Calculated properties

r²SCAN run on SrRhCu (Imma) finished: E_above_hull = 15 meV/atom, cohesive energy (E_coh) = 3.91 eV per atom, density of states at the Fermi energy = 0.63 per eV per atom, unenhanced Sommerfeld coefficient γ = 4.44 mJ/(mol K²), calculated density = 7.60 g/cm3
r²SCAN run on VPd12Sn3 (P4/mmm) finished: E_above_hull = 2 meV/atom, cohesive energy (E_coh) = 4.42 eV per atom, density of states at the Fermi energy = 0.26 per eV per atom, unenhanced Sommerfeld coefficient γ = 9.6 mJ/(mol K²), calculated density = 11.16 g/cm3, E_form (SOC) = -0.438 eV per atom
r²SCAN run on GaTi5S8 (Cm) finished: E_above_hull = 71 meV/atom, cohesive energy (E_coh) = 5.02 eV per atom, density of states at the Fermi energy = 0.40 per eV per atom, unenhanced Sommerfeld coefficient γ = 13.3 mJ/(mol K²), calculated density = 3.56 g/cm3
PBEsol+DMFT run on V2Pt3 (I4/mmm) finished: γel = 11.285 mJ/(mol K²)
r²SCAN, quasi-harmonic to first order, at constant pressure, with the electrons' part, if any run on TiVN (P4/nmm) finished: Cp(300 K) from r2SCAN = 59.1 J/(mol K)
PBEsol+DMFT run on VSn2TaTe5Se3 (Pm) finished: γel = 16.97 mJ/(mol K²)
r²SCAN run on GdYP2 (R-3m) finished: E_above_hull = 0.0 meV/atom, cohesive energy (E_coh) = 5.56 eV per atom, density of states at the Fermi energy = 0.06 per eV per atom, unenhanced Sommerfeld coefficient γ = 0.56 mJ/(mol K²), calculated density = 5.49 g/cm3
PBEsol+DMFT run on V4Al5 (I4/mmm) finished: γel = 17.856 mJ/(mol K²)
r²SCAN run on LaNi4Ge2 (I4/mcm) finished: E_above_hull = 49 meV/atom, cohesive energy (E_coh) = 4.79 eV per atom, density of states at the Fermi energy = 0.55 per eV per atom, unenhanced Sommerfeld coefficient γ = 9.10 mJ/(mol K²), calculated density = 8.41 g/cm3
GGA-PBEsol run on CoAl (R-3m) finished: average linear thermal expansion coefficient at 300 K = 9.195 ×10⁻⁶ K⁻¹, Grüneisen parameter at 300 K = 1.676, heat capacity at constant pressure (300 K) = 43.92 J/(mol K), absolute entropy at 298.15 K = 42.68 J/(mol K) [observed: CoAl (cubic, Pm-3m): standard entropy 54.4 J/(mol K) (298 K)]
r²SCAN run on CaBiO2Cl (P21/m) finished: Cv(50 K) = 29.5 J/(mol K), Cv(100 K) = 60.5 J/(mol K), Cv(200 K) = 93.5 J/(mol K), Cv(298 K) = 107.5 J/(mol K), Cv(600 K) = 119.5 J/(mol K), Cv(1000 K) = 123.0 J/(mol K)
r²SCAN run on ScCo2IrB (P4/mmm) finished: E_above_hull = 111 meV/atom, cohesive energy (E_coh) = 5.83 eV per atom, density of states at the Fermi energy = 0.32 per eV per atom, unenhanced Sommerfeld coefficient γ = 3.75 mJ/(mol K²), calculated density = 9.71 g/cm3, E_form (SOC) = -0.464 eV per atom
r²SCAN, harmonic run on L12-ordered CoNi3 finished: band-edge frequency ratio f_upper/f_lower of the first phononic bandgap calculated with r2SCAN (1 if no gap exists) = 1, zero-point energy (r2SCAN) = 38.0 meV/atom, harmonic vibrational entropy at 298 K from r2SCAN = 109.2 J/(mol K)
r²SCAN run on LaTaN2 (R-3m) finished: E_above_hull = 119 meV/atom, cohesive energy (E_coh) = 6.76 eV per atom, density of states at the Fermi energy = 0.36 per eV per atom, unenhanced Sommerfeld coefficient γ = 3.40 mJ/(mol K²), calculated density = 10.75 g/cm3, E_form (SOC) = -1.390 eV per atom
r²SCAN run on Sc3InGa2 (P4/mmm) finished: E_above_hull = 35 meV/atom, cohesive energy (E_coh) = 3.97 eV per atom, density of states at the Fermi energy = 0.56 per eV per atom, unenhanced Sommerfeld coefficient γ = 7.98 mJ/(mol K²), calculated density = 5.44 g/cm3
PBEsol+DMFT run on RuBi2 (Pnnm) finished: γel = 1.992 mJ/(mol K²)